NbOIBrCl (space group C2, #5) / r²SCAN+rVV10 / calculated min. direct gap (incl. SOC): 1.43 eV
PaScSr2O6 (space group P2_1/c, #14) / r2SCAN / calculated min. direct gap (incl. SOC): 3.63 eV
RbLiHfSe3 (space group P21/m) / r²SCAN+rVV10 / calculated min. direct gap (incl. SOC): 1.34 eV
Tl2K6Sb3 (space group C2/c, #15) / r²SCAN+rVV10 / calculated min. direct gap (incl. SOC): 0.41 eV
W2ScYN6 (space group C2/c, #15) / r2SCAN / calculated min. direct gap (incl. SOC): 2.33 eV
CuLi5Te3 (space group C2/c, #15) / r2SCAN / calculated min. direct gap (incl. SOC): 1.87 eV
C17H12Cl2N2O2Pb (space group P-1, #2) / r²SCAN+rVV10 / calculated min. direct gap (incl. SOC): 2.66 eV
HfTlKTe3 (space group P2_1/m, #11) / r²SCAN+rVV10 / calculated min. direct gap (incl. SOC): 0.72 eV